Computed values

hexagonal V4C2InSn (space group P-6m2) / PBEsol / unit cell volume: 104.1 Å³ / number of atoms in the cell: 8 / volume per atom: 13.02 Å³
tetragonal Ti3VCN3 (space group P4mm) / r2SCAN / unit cell volume (8 atoms): 75.29 Å³
trigonal Cu2Al (space group P-3m1) / r2SCAN / unit cell volume (6 atoms): 73.98 Å³
cubic Hf6ScGaN (space group F-43m) / PBEsol / unit cell volume: 675.5 Å³ / number of atoms in the cell: 36
hexagonal LaFBr2 (space group P63/mmc) / r2SCAN+D3(BJ) / unit cell volume: 214.2 Å³ / number of formula units Z: 2
tetragonal Al3As2Sb (space group I-4m2) / PBE / unit cell volume (Z = 2): 312.0 Å³
AgGaTe2 (space group I-42d) / PBEsol / unit cell volume: 477.3 Å³ / number of formula units Z: 4 / volume per atom: 29.83 Å³
rhombohedral K2RbErI6 (space group R3) / SevenNet-l3i5 (machine-learned potential) / unit cell volume (hexagonal axes, 30 atoms): 1555 Å³
tetragonal LiScNi2O4 (space group P4/mmm) / PET-OMat-S (machine-learned potential) / unit cell volume (Z = 1): 82.14 Å³
monoclinic Cs3Ce2US6 (space group C2/m) / r2SCAN+rVV10 / unit cell volume (24 atoms): 749.3 Å³
AgMnInSe3 (space group P1) / PET-OMat-S (machine-learned potential) / unit cell volume: 166.3 Å³ / number of atoms in the cell: 6
cubic VInF3 (space group Pm-3m) / PBEsol / unit cell volume (5 atoms): 70.77 Å³
tetragonal ordered Mg0.2Zn0.8O (space group I4/mmm) / r2SCAN / unit cell volume (20 atoms): 192.8 Å³ / volume per atom: 9.640 Å³
tetragonal Y5BeS4 (space group I4/m) / r2SCAN / unit cell volume: 429.8 Å³ / number of atoms in the cell: 20 / volume per atom: 21.49 Å³
monoclinic Sn4S7Se (space group Pm) / SevenNet-l3i5+D3(BJ) (machine-learned potential) / unit cell volume: 280.4 Å³ / number of formula units Z: 1 / volume per atom: 23.37 Å³
ThMgAsN (space group P4/nmm) / HSE06 / unit cell volume: 160.1 Å³ / number of atoms in the cell: 8